Computed values

Q: What does DFT (r2SCAN) give for Sc2CoCu (P4/mmm)?
A: The cell volume per atom is 16.4 Å^3/atom.

Task: estimate the DFT (r2SCAN) result for Hf3Ru3SiP2 (P-62m).
Answer: unscreened plasma frequency 3.60 eV, r.m.s. Fermi speed 4.05 ×10⁵ m/s, resistivity–mean free path product (ρλ) 16.4 ×10⁻¹⁶ Ω m², plasma frequency along the direction where it is lowest 2.65 eV, ωp,max 4.98 eV and ρλ product along the best axis 8.77 ×10⁻¹⁶ Ω m²

Task: estimate the DFT (r2SCAN) result for NbVPt2 (P4/mmm).
Answer: DOS(EF) (with SOC) 0.54 per eV per atom and binding energy per atom relative to free atoms (SOC included) 5.97 eV atom⁻¹

Q: What does DFT (r2SCAN) give for La3O2F5 (Pnma)?
A: The 2p-projected electron count per F site in the occupied bands is 5.5 and the VBM-referenced center of mass of the occupied F 2p partial DOS is -3.22 eV.

Task: estimate the PBEsol+U result for AlTi2O5 (Cmcm).
Answer: static relative permittivity 14.9

Q: What does r2SCAN+U give for BaYbCo4O7 (Cc)?
A: The minimum cobalt–oxygen bond distance d_min is 1.83 Å, the minimum ytterbium–oxygen bond distance d_min is 2.21 Å and the minimum barium–oxygen bond distance d_min is 2.72 Å.

Task: estimate the r2SCAN+U+rVV10 result for Rb2NiMnBr6 (Fm-3m).
Answer: effective density of states in the valence band at 300 K 3.2e+20 per cm³, valence-band separation Ev1 − Ev2 within the VBM spin channel 0.00 eV and absolute VBM↑–VBM↓ separation 0.01 eV

Q: What does r2SCAN+rVV10 give for Sr2PaS4 (Pbam)?
A: The net spin moment is 0.00 μB per atom.

Task: estimate the r2SCAN with spin–orbit coupling result for holes in Na2SiO3 (Cmc21).
Answer: maximum power factor divided by relaxation time at 300 K 21 ×10¹⁰ W/(m K² s), maximum power factor divided by relaxation time at 600 K 26 ×10¹⁰ W/(m K² s) and maximum power factor divided by relaxation time at 900 K 24 ×10¹⁰ W/(m K² s)

Task: estimate the G0W0 with the Bethe-Salpeter equation (from r2SCAN) result for Ba2Si(BF4)2F6 (P1).
Answer: calculated optical bandgap at the G0W0/BSE level 11.41 eV, lowest G₀W₀-BSE excitation energy at Q = 0 11.43 eV and calculated binding energy of the exciton associated with the optical gap 1.64 eV

Task: estimate the r2SCAN+rVV10 result for Im-3m Nb(110) on Pm-3m YPt3(110).
Answer: separation work 5.05 J/m², shortest distance across the interface 2.60 Å and junction contact potential -0.26 eV

Q: What does vdW-DF-C09 give for NiGeO3 (R-3) (R-3 ordering, 25% unlike pairs)?
A: The max. atomic spin moment ms is 1.552 Bohr magnetons.

Q: What does TPSS give for RhRu (Pm-3m)?
A: The formation enthalpy is 0.52 eV atom⁻¹.

Task: estimate the DFT (PBEsol) result for MgZn5S6 (C222) (-3% axial strain in the [001] direction).
Answer: cell volume per atom 19.6 Å^3/atom

Q: What does DFT (r2SCAN) give for Sr3Te4O11 (P-1)?
A: The energy separation ΔE to the next valence band is 0.00 eV.

Q: What does DD-RSH-CAM with spin-orbit coupling give for wurtzite zinc monosulfide (P63mc)?
A: The calculated VBM–CBM gap is 4.12 eV.
In experiments on ZnS (P63mc), the band gap is 3.91 eV (2H, 2 K, gap at Gamma).